Sc₄MgHfOs₄ in P4/mmm, #123 was studied in r2SCAN meta-GGA, where its unit cell volume (10 atoms) equals 180.7 Å³ and its volume per atom equals 18.07 Å³.
Within rigid-ion Morse (force field), CaTiO3 in P4mm (remark: doubtful) is found to have a unit cell volume (5 atoms) of 56.97 Å³.
Within SevenNet-0 (machine-learned potential), alpha-PbO2-type tin dioxide in Pbcn, #60 is found to have a unit cell volume (12 atoms) of 148.6 Å³.
hexagonal diamond silicon in P6₃/mmc, #194 was studied in PET-OMAD-S (machine-learned potential), where its unit cell volume equals 80.12 Å³ and its number of atoms in the cell equals 4.
Within r2SCAN+rVV10, Ga₅P₂Sb₃ in R3m, #160 is found to have a unit cell volume (hexagonal axes) of 750.3 Å³ and a number of formula units Z of 3.
HgS in P42/mnm was studied in MACE-MPA-0 (machine-learned potential), where its unit cell volume equals 228.6 Å³ and its number of formula units Z equals 4.
C₃H₇ClN₆ in C2/m, #12 was studied in r2SCAN+rVV10, where its unit cell volume equals 1289 Å³ and its number of atoms in the cell equals 136.
LiMn11Ge11O32(SO4) in P1 was studied in HSE06 hybrid DFT, where its unit cell volume equals 733.8 Å³ and its number of formula units Z equals 1.
Sc₂Ge₂S₇ in C2/m, #12 was studied in r2SCAN meta-GGA, where its unit cell volume (Z = 2) equals 512.7 Å³.
eitelite Na₂Mg(CO₃)₂ was studied in DFT-LDA, where its unit cell volume (hexagonal axes, Z = 3) equals 325.7 Å³ and its volume per atom equals 9.870 Å³.
Ni₃₇Os₂O₄₀ in P1, #1 was studied in r2SCAN+U, where its unit cell volume equals 737.1 Å³ and its number of formula units Z equals 1.
ZrTi₃Si₄ in Pmm2, #25 was studied in DFT (PBE), where its unit cell volume equals 126.2 Å³ and its number of formula units Z equals 1.
Within HSE06 hybrid DFT, RaBi2O6 in P-31m is found to have a unit cell volume of 162.0 Å³, a number of formula units Z of 1 and a volume per atom of 17.99 Å³.
Within r2SCAN meta-GGA, TlInF₆ in P1, #1 is found to have a unit cell volume (Z = 3) of 301.2 Å³.
Within r2SCAN meta-GGA, Co₄Pt₅In in P4/mmm, #123 is found to have a unit cell volume of 141.6 Å³, a number of formula units Z of 1 and a volume per atom of 14.16 Å³.
Within r2SCAN meta-GGA, Gd6Ni12Ga4H in Im-3m is found to have a unit cell volume of 695.1 Å³ and a number of formula units Z of 2.
SrBi₂Se₄ in R-3m, #166 was studied in r2SCAN+rVV10, where its unit cell volume (hexagonal axes) equals 619.7 Å³ and its number of atoms in the cell equals 21.
cesium tetrachlorozincate (Cs₂ZnCl₄) in I4/mmm, #139 was studied in PBEsol+D3, where its unit cell volume equals 415.5 Å³ and its number of formula units Z equals 2.
Ta₃Ti₂CN₄ in P-6m2, #187 was studied in PET-OMat-S (machine-learned potential), where its unit cell volume equals 106.9 Å³ and its number of atoms in the cell equals 10.
Al₈P₇N in R3m, #160 was studied in DFT (PBE), where its unit cell volume (hexagonal axes, Z = 3) equals 937.2 Å³ and its volume per atom equals 19.52 Å³.
Within r2SCAN meta-GGA, Nb2V5Cu3 in P4/mmm is found to have a unit cell volume of 142.1 Å³ and a number of atoms in the cell of 10.
AuCdIn8 in C222 was studied in DFT (PBEsol), where its unit cell volume equals 501.4 Å³, its number of atoms in the cell equals 20 and its volume per atom equals 25.07 Å³.
Cs2LiWF6 in Pmmn was studied in r2SCAN+U, where its unit cell volume equals 342.6 Å³, its number of formula units Z equals 2 and its volume per atom equals 17.13 Å³.
aluminum nitride (AlN) in P-6m2, #187 was studied in r2SCAN+rVV10, where its unit cell volume (Z = 2) equals 47.40 Å³.